{"formula": "Na₂LaYTe₂S₂", "sg": "P2/m", "xc": "r2SCAN meta-GGA", "remark": "doubtful: the cell and its end members may not have kept one structure", "energy of mixing from Na2LaYS4 and Na2LaYTe4 in the P2/m structure [meV/atom]": 78.13}